W2MoSe3STe2 (Cm)
functional: HSE06+D3
unit cell volume (Z = 2): 383.8 Å³

K2AgSb (Cmcm)
functional: DFT-HSE06
unit cell volume: 558.2 Å³
number of formula units Z: 4

Cs2Ag2ZrS3Se (P1)
functional: AM05
unit cell volume: 265.7 Å³
number of formula units Z: 1
volume per atom: 29.52 Å³

Cs2K(CO3)2 (C2/m)
functional: DFT-r2SCAN
unit cell volume (Z = 2): 399.3 Å³
volume per atom: 18.15 Å³

fcc iron
functional: DFT-r2SCAN
remark: not the ground state; doubtful
unit cell volume: 48.38 Å³
number of atoms in the cell: 4

L21 TaCo2Al
functional: DFT-PBEsol
unit cell volume: 205.3 Å³
number of formula units Z: 4

rock-salt zirconium mononitride
functional: AM05
unit cell volume: 94.77 Å³
number of atoms in the cell: 8
volume per atom: 11.85 Å³

Pt2CuGa (Fmmm)
functional: DFT-PBEsol
unit cell volume (16 atoms): 219.5 Å³
volume per atom: 13.72 Å³